First-principles data

Compound; Symmetry; System; Method; Remark; Result; measured
wulfenite (lead(II) molybdate); -; -; r2SCAN; -; "rms displacement along one axis at 0 K (Pb) 0.038 Å; rms displacement along one axis at 0 K (Mo) 0.038 Å; rms displacement along one axis at 0 K (O) 0.066 Å"; -
c-indium sesquioxide; -; nearest-neighbor Al_In–Al_In pair; r2SCAN; -; binding energy (positive if they attract) (Al_In(0) + Al_In(0) → Al_In–Al_In(0)) -0.29 eV; -
tetragonal ordered MgSe0.5S0.5; #122; at 600 K; r2SCAN; -; "frequency below which heat is carried (50%) 52 cm-1; frequency below which heat is carried (90%) 132 cm-1"; -
monoclinic Ca5AgO6; #12; (131) facet, top layer Ca5AgO6, then Ca5AgO6, from the bulk band edges; HSE06; -; surface ionization energy 4.6 eV; -
orthorhombic TiIrP; #62; -; r2SCAN; -; "interband ε2 (0.5 eV) 44; interband ε2 (0.75 eV) 23; interband ε2 (1 eV) 23; interband ε2 (1.25 eV) 29; interband ε2 (1.5 eV) 36; interband ε2 (2 eV) 26"; -
zinc-blende Ge0.5Si0.5; -; -; HSE06+D3; -; "calculated least direct gap 2.86 eV; calculated band gap with spin-orbit coupling 0.99 eV; density 4.03 g/cm³; energy above competing phases 16 meV/atom"; Ge0.5Si0.5 (alloy, amorphous): optical gap 1.43 eV (film, hydrogenated a-Si,Ge:H, about 50 at.% Ge, magnetron sputtered, Tauc plot)
orthorhombic ZrIrPdCu; #47; -; r2SCAN; -; "quadrupole coupling size (Pd) 137 MHz; highest NQR line (Pd) 38.7 MHz; field gradient Vzz (Cu) -2.46 ×10²¹ V/m²; field gradient's asymmetry (Cu) 0.74; quadrupole coupling size (Cu) 13.1 MHz; highest NQR line (Cu) 7.11 MHz"; -
tetragonal Sc5As4S; #87; -; r2SCAN; -; "shear modulus 65.3 GPa; Young's modulus 159 GPa; Poisson ratio 0.22; density 4.63 g/cm³; hydrostatic bulk modulus 94.4 GPa; universal anisotropy index 0.32"; -
tetragonal Ti2IrZn; #123; -; r2SCAN; -; "elastic constant (C11) 301 GPa; elastic constant (C12) 64.2 GPa; elastic constant (C13) 172 GPa; elastic constant (C33) 206 GPa; elastic constant (C44) 98.1 GPa; elastic constant (C66) 30.7 GPa"; -
C10H8BrN3O2; P-1; -; HSE06; -; "calculated least direct gap 3.40 eV; calculated band gap with spin-orbit coupling 3.35 eV"; -
cubic TiPdAuZn; #216; -; r2SCAN; -; "shear modulus 27.8 GPa; Young's modulus 78.9 GPa; Poisson ratio 0.42; density 11.2 g/cm³; hydrostatic bulk modulus 160 GPa; universal anisotropy index 7.1"; -
tetragonal TlAgMnI4; #82; -; r2SCAN+U+rVV10 shifted to the HSE06 gap; -; "refractive index at 589 nm (across c) 2.32; refractive index at 589 nm (along c) 2.16"; -
O-In-Ga-Zn glass (14.3 at.% In, 14.3 at.% Ga and 14.3 at.% Zn, balance O); -; point defect Te_In; HSE06; "this method missed its lab check; a learned potential made the glass; often inside a band"; "standard deviation over sites of the vertical level above valence band (charge +2 to +3) 0.47 eV; standard deviation over sites of the vertical level above valence band (charge +1 to +2) 0.20 eV"; -
tetragonal ScNb2Pt9; #123; -; r2SCAN; -; "unscreened plasma energy of free electrons 2.62 eV; least unscreened plasma energy over polarisations 1.78 eV; lowest plasmon 12.48 eV; sunlight absorbed by an opaque piece 42 %; daylight through a 10 nm film 11 %; width of hyperbolic range 0.00 eV"; -
monoclinic Sr3SnO4(O2); #14; -; r2SCAN; -; "density 5.31 g/cm³; energy above competing phases 29 meV/atom; cohesive energy 5.02 eV/atom"; -
tetragonal Li3Ac2InPb4; #115; -; r2SCAN; -; "nearest neighbours (Li–Pb) 2.67 Å; nearest neighbours (In–Pb) 2.99 Å; nearest neighbours (Ac–Pb) 3.61 Å"; -